DFT results

LaZrSb2 [R-3m, no. 166]
functional: r2SCAN+rVV10
DOS-weighted average of E − E_F over occupied Sb 5s states: -9.61 eV
Sb 5p PDOS per atom integrated over occupied states: 3.7
DOS-weighted average of E − E_F over occupied Sb 5p states: -2.89 eV